Within r2SCAN+rVV10, C₂₂H₂₀Mn₂N₄O₁₂P₂ [P1̄, #2] is found to have a mean-field critical temperature of 14 K, a Θ_CW of -14 K, a spin wave (SW) bandwidth W_SW of 0.84 meV and a maximum magnon velocity of 0.57 km s⁻¹. Ac₃AlVS₇ [P6₃, #173] was studied in r²SCAN, where its mean-field critical temperature equals 476 K, its Θ_CW equals -382 K, its spin wave (SW) bandwidth W_SW equals 95 meV and its maximum magnon velocity equals 44 km s⁻¹. Within r2SCAN+U+rVV10, Cs₂LiMoBr₆ [Fm3̄m, #225] is found to have a mean-field critical temperature of 6.5 K, a Θ_CW of -19 K, a spin wave (SW) bandwidth W_SW of 2.2 meV and a maximum magnon velocity of 1.8 km s⁻¹. Within r²SCAN, Y₅SnGe₂ [I4/mcm, #140] is found to have a mean-field critical temperature of 40 K, a Θ_CW of 29 K and an exchange stiffness coefficient of 0.40 pJ/m. nickel phosphorus triselenide [C2/m, #12] was studied in r²SCAN, where its mean-field critical temperature equals 247 K, its Θ_CW equals -166 K and its maximum magnon velocity equals 47 km s⁻¹. Within r2SCAN+U, Ca₂MoF₈ [C2/m, #12] is found to have a mean-field critical temperature of 8.9 K and a Θ_CW of 8.9 K. Within r²SCAN, CsMnP [P4/nmm, #129] is found to have a mean-field critical temperature of 1140 K and a Θ_CW of -2280 K. Within r²SCAN, TiCrGaC [P6̄m2, #187] is found to have a mean-field critical temperature of 697 K and a Θ_CW of 696 K. TaFeGe [Pnma, #62] was studied in r²SCAN, where its mean-field critical temperature equals 1170 K, its Θ_CW equals 678 K and its spin wave (SW) bandwidth W_SW equals 456 meV. Within r2SCAN+U, Fe₂ZrF₈ [C2/m, #12] is found to have a mean-field critical temperature of 31 K and a Θ_CW of -22 K. Within r²SCAN, La₃AlVSe₇ [P6₃, #173] is found to have a mean-field critical temperature of 311 K and a spin wave (SW) bandwidth W_SW of 61 meV. Within r2SCAN+U, SrMnF₅ [C2/c, #15] is found to have a mean-field critical temperature of 55 K, a Θ_CW of -54 K, a spin wave (SW) bandwidth W_SW of 7.2 meV, a maximum magnon velocity of 4.0 km s⁻¹ and a lowest magnon velocity of 0.06 km s⁻¹.